First-principles data

When fluorite-type NiSi2 is calculated with r²SCAN, quasi-harmonic to first order, the direction-averaged linear expansion coefficient αL(300 K) computed with the r2SCAN functional is 9.89 ×10⁻⁶ K⁻¹, the r²SCAN mean coefficient of linear thermal expansion (CLTE) between 300 and 1000 K is 11.1 ×10⁻⁶ K⁻¹, the Grüneisen γ (300 K, r²SCAN) is 1.72 and the r2SCAN thermal pressure coefficient at 300 K is 4.68 MPa/K. When it is measured, the linear thermal expansion coefficient is 12.06 10⁻⁶/K.

We ran r²SCAN, quasi-harmonic to first order on FeOsSi2 [P2_1] and found that its direction-averaged linear expansion coefficient αL(300 K) computed with the r2SCAN functional is 8.2 ×10⁻⁶ K⁻¹, its r²SCAN mean coefficient of linear thermal expansion (CLTE) between 300 and 1000 K is 8.84 ×10⁻⁶ K⁻¹, its Grüneisen γ (300 K, r²SCAN) is 1.79 and its r2SCAN thermal pressure coefficient at 300 K is 5.27 MPa/K.